DFT results

formula; space group; system; theory; defect formation energy without geometry optimisation [eV]; net magnetic moment change Δμ [μB]
tetragonal O6 Pb2 Ti1 Zr1; I4mm, no. 107; neutral O vacancy defect, Wyckoff position 8c at (0.24, 0.24, 0.68), O-rich limit; r2SCAN; 5.59; 0.0